First-principles data

Cd3MgS2Se2 in R3m | MACE-MPA-0 (machine-learned potential) | volume of the conventional unit cell (hexagonal axes): 517.6 Å³ | number of formula units Z: 3
CuLaCaAsP in Cm | DFT-r2SCAN | unit-cell volume (30 atoms): 748.8 Å³
Fe5Ni in P2/m | EAM (force field) | unit cell volume: 69.86 Å³ | number of formula units Z: 1
AlRu3Nb2 in P4/mmm | r²SCAN+D3(BJ)+SOC | cell volume (6 atoms): 88.64 Å³
rock-salt SrS in Fm-3m | r²SCAN+D3(BJ) | conventional cell volume: 217.6 Å³ | number of atoms in the cell: 8 | volume per atom: 27.20 Å³
cubic SrZrO3 in Pm-3m | RPBE | volume of the unit cell (Z = 1): 74.55 Å³
VNpKCl6 in P-31c | r²SCAN+U | cell volume: 549.7 Å³ | number of formula units Z: 2 | volume per atom: 30.54 Å³
BiSbP2Te6 in Cm | vdW-DF3-opt1 | unit cell volume: 596.7 Å³ | number of atoms in the cell: 20